{"compound": "cubic Cu3V", "space_group": "Fm-3m, no. 225", "method": "PBEsol+DMFT", "electronic specific-heat coefficient γ [mJ/(mol K²)]": 10.988}
{"compound": "cubic CoRh7", "space_group": "Fm-3m, no. 225", "method": "PBEsol+DMFT", "remark": "not the ground state", "electronic specific-heat coefficient γ [mJ/(mol K²)]": 46.336}
{"compound": "Co4GeSi", "space_group": "P4/mmm", "method": "PBEsol+DMFT", "electronic specific-heat coefficient γ [mJ/(mol K²)]": 38.736}
{"compound": "tetragonal Fe6IrRhTi8", "space_group": "I4/mmm, no. 139", "method": "PBEsol+DMFT", "electronic specific-heat coefficient γ [mJ/(mol K²)]": 40.82}
{"compound": "trigonal C8Si5V3", "space_group": "P3m1, no. 156", "system": "on the lattice of Ta3Si5C8", "method": "PBEsol+DMFT", "electronic specific-heat coefficient γ [mJ/(mol K²)]": 23.81}
{"compound": "trigonal Co2Pt", "space_group": "P-3m1, no. 164", "system": "+1% biaxial strain in the (0001) plane", "method": "PBEsol+DMFT", "electronic specific-heat coefficient γ [mJ/(mol K²)]": 52.23}
{"compound": "L12 NbRh3", "method": "PBEsol+DMFT", "electronic specific-heat coefficient γ [mJ/(mol K²)]": 5.768}
{"compound": "rhombohedral NbReS4", "space_group": "R3m, no. 160", "system": "on the lattice of ReVS4", "method": "PBEsol+DMFT", "electronic specific-heat coefficient γ [mJ/(mol K²)]": 11.442}